Hg2Nb9N8 in R3m by DFT-r2SCAN -> magnetic moment per formula unit 0.00 μB
CaAl₂Se₄ (calcium aluminum selenide) in Cccm by DFT-HSE06 -> magnetic moment per formula unit 0.00 μB
Rb₂GeIBr₃ in Cm by DFT-r2SCAN -> magnetic moment per formula unit 0.00 μB
Be2FeN2 in P-3m1 by DFT-r2SCAN -> magnetic moment per formula unit 0.00 μB
lead(II) titanate (PbTiO₃) in P2/c by DFT-r2SCAN -> magnetic moment per formula unit 0.00 μB
LaCuSe₂ (lanthanum copper selenide) in P3m1 by DFT-r2SCAN -> magnetic moment per formula unit 0.00 μB
rubidium hexafluorotitanate(IV) (Rb₂TiF₆) in Fm3̄m by DFT-HSE06 -> magnetic moment per formula unit 0.00 μB
Ba₂Ni₃AgO₆ (barium nickel silver oxide) in Fmmm by PBE+U (remark: another spin order may be lower) -> magnetic moment per formula unit 3.0 μB
Nb₂MoO₈ (niobium molybdenum oxide) in P2₁ by r2SCAN+rVV10 -> magnetic moment per formula unit 0.00 μB
PrIF2 in P-3m1 by r2SCAN+rVV10 (remark: 4f moments left out) -> magnetic moment per formula unit 0.00 μB
Lu2V3O8 in C2/m by vdW-DF (remark: another spin order may be lower) -> magnetic moment per formula unit 5.00 μB
trivanadium heptaoxide (V₃O₇) in P6₃/m by PBE+U (remark: the magnetic order is undecided) -> magnetic moment per formula unit 1.0 μB